First-principles data

FeCo6Zn (No. 187) by r2SCAN meta-GGA => electrons per atom (filled shells, Fe 3d) 6.7, band centre from the Fermi level (filled shells, Fe 3d) -2.87 eV, electrons per atom (filled shells, Co 3d) 7.8, band centre from the Fermi level (filled shells, Co 3d) -2.71 eV, electrons per atom (filled shells, Zn 3d) 9.9, band centre from the Fermi level (filled shells, Zn 3d) -7.79 eV
Sr5Bi3F (No. 140), hole carriers by HSE06 with spin–orbit coupling => Seebeck coefficient at 300 K (doping 1e+18 per cm³) 125 μV/K, Seebeck coefficient at 300 K (doping 1e+19 per cm³) 114 μV/K, Seebeck coefficient at 300 K (doping 1e+20 per cm³) 45 μV/K
CoO2 (No. 12) by r2SCAN+U+rVV10 => shear modulus 44.6 GPa, Young's modulus 113 GPa, Poisson ratio 0.26, density 5.10 g/cm³, hydrostatic bulk modulus 46.1 GPa, universal anisotropy index 11
KBaBP2O8 (No. 9) by r2SCAN meta-GGA => mean Bader charge (K) 0.89 e, mean Bader charge (Ba) 1.71 e, mean Bader charge (B) 2.47 e, mean Bader charge (P) 3.87 e, mean Bader charge (O) -1.60 e
Ba4Bi2O (No. 11) by r2SCAN shifted to the HSE06 gap with spin–orbit coupling => refractive index at 589 nm (at 50° from a) 3.28, refractive index at 589 nm (along b) 3.40, refractive index at 589 nm (at 28° from c) 3.32
Tl3Co(NO2)6 (Fm-3) by r2SCAN+U => mean Bader basin volume (Tl) 28.2 Å³, mean Bader basin volume (Co) 7.9 Å³, mean Bader basin volume (N) 6.8 Å³, mean Bader basin volume (O) 14.5 Å³
Pd (No. 225), -1.5% biaxial strain in the (111) plane by MEAM (force field) => energy relative to the unstrained cell 6.588 meV/atom, mean in-plane stress, positive in tension -5.034 GPa
Hf2Al3Si2 (No. 12) by r2SCAN meta-GGA => elastic constant (C46) -11.6 GPa
junction between PbZr0.5Hf0.5O3 and LaScO3 (substrate: LaScO3(001)) by a dielectric-dependent hybrid with spin–orbit coupling => hole barrier from the first layer into the second 0.853 eV, calculated first layer's gap 3.443 eV, calculated second layer's gap 6.168 eV
FrCu2Cl6 (C2/m) by r2SCAN+rVV10 => electron density of states mass 4.6 m_e, effective density of conduction states at 300 K 2.4e+20 per cm³, distance to the next conduction band of its spin 0.44 eV, hole mass 7.2 m_e, hole density of states mass 13 m_e, effective density of valence states at 300 K 1.2e+21 per cm³
La2FeAgC (P4/mmm) by r2SCAN meta-GGA => unscreened plasma energy of free electrons 2.43 eV, least unscreened plasma energy over polarisations 2.37 eV, lowest plasmon 11.15 eV, sunlight absorbed by an opaque piece 48 %, daylight through a 10 nm film 28 %, width of hyperbolic range 0.00 eV
kravtsovite (PdAg2S) by GGA-PBEsol => shear modulus 20 GPa, Young's modulus 57 GPa